Calculated properties

When Zn$_2$Ag$_4$Zr$_3$ (Cccm) is calculated with r²SCAN+rVV10, the volume of the conventional unit cell (Z = 4) is 635.4 Å³ and the volume per atom is 17.65 Å³.